Calculated properties

[r2SCAN] NiGaSn in No. 216: CIE L* = 80, a* = -8, color parameter b* = -11, chroma C* = 13
[r2SCAN] Zr9Nb4O3 in No. 194: CIE L* = 80, a* = 2, color parameter b* = 1, chroma C* = 2
[r2SCAN] Sc2Ni3Rh in No. 166: CIE L* = 84, a* = -2, color parameter b* = 4, chroma C* = 4
[r2SCAN] TiNi4Ge in No. 12: CIE L* = 76, a* = 3, color parameter b* = -8, chroma C* = 9